Calculated properties

compound	symmetry	functional	peak electromechanical coupling k² of the shear thickness mode [%]	largest thin-film piezoelectric coefficient e31,f [C m⁻²]	largest piezoelectric energy harvesting (PEH) figure of merit [GPa]
Cu2BeSiTe4	I-42m, tetragonal	r2SCAN+rVV10 and r2SCAN	0.6	0.16	0.2